Computed values

Y6C17 (space group P-3, #147); a learned potential, on a structure that the potential relaxed and DFT didn't; MLIP-relaxed volume (no DFT relaxation): 11.66 Å^3/atom; energy of formation ΔEf from a machine-learned interatomic potential at the geometry optimized with that potential rather than DFT: -0.246 eV per atom; MLIP energy above competing phases (MLIP-relaxed structure, no DFT relaxation): 75 meV/atom
Al2Sn3N4 (space group Pm, #6); a learned potential, on a structure that the potential relaxed and DFT didn't; MLIP-relaxed volume (no DFT relaxation): 18.30 Å^3/atom; energy of formation ΔEf from a machine-learned interatomic potential at the geometry optimized with that potential rather than DFT: -0.336 eV per atom; MLIP energy above competing phases (MLIP-relaxed structure, no DFT relaxation): 397 meV/atom